First-principles data

With GFN1-xTB (tight binding), we obtain for NiCoSi4 (No. 123) a unit-cell volume of 85.04 Å³, a number of atoms in the cell of 6 and a volume per atom of 14.17 Å³.
With LDA, we obtain for KCsTe (No. 216) a unit cell volume of 578.6 Å³, a number of atoms in the cell of 12 and a volume per atom of 48.22 Å³.
With PBEsol, we obtain for Sc2Ba2O2Te3 (No. 12) a unit cell volume (Z = 2) of 464.5 Å³.
Calculations on MnCuTlO2 (No. 46) with r2SCAN yield a unit cell volume (Z = 4) of 309.4 Å³.
With rSCAN, we obtain for rock-salt SrS (No. 225) a volume of the unit cell of 220.3 Å³ and a number of formula units Z of 4.
With LDA, we obtain for NaCl-type KH a conventional cell volume of 165.0 Å³, a number of formula units Z of 4 and a volume per atom of 20.62 Å³.
With PET-OMAD-S (machine-learned potential), we obtain for Zn3Hf2Si (No. 69) a unit cell volume of 759.8 Å³ and a number of atoms in the cell of 48.
Calculations on MgCdGeSiO6 (R3) with PBEsol yield a cell volume V (hexagonal axes) of 303.1 Å³ and a number of atoms in the cell of 30.
With r²SCAN+rVV10, we obtain for Bi2Mg2Sr (No. 164) a cell volume V of 158.2 Å³ and a number of formula units Z of 1.
Calculations on Ti2Mn3Li5O10 (No. 2) with r²SCAN+U yield a cell volume V (Z = 1) of 191.0 Å³.
Calculations on BaSrLuBiO6 (Pc) with r²SCANh yield a unit cell volume of 298.2 Å³ and a number of atoms in the cell of 20.
With HSE06, we obtain for CdGeO3 perovskite (Pnma) a unit cell volume (Z = 4) of 204.5 Å³.
With r²SCAN+rVV10, we obtain for RePbO4Cl (No. 31) a unit cell volume of 232.7 Å³ and a number of formula units Z of 2.
With r2SCAN, we obtain for RhIr3B4 (P63/mmc) a unit cell volume (16 atoms) of 165.4 Å³.
Calculations on InB2N3 (No. 8) with LAK yield a unit cell volume (12 atoms) of 132.9 Å³.
With PET-OMat-S (machine-learned potential), we obtain for LiNbO3-type ZnSnO3 (R3c) a unit cell volume (hexagonal axes) of 352.6 Å³ and a number of formula units Z of 6.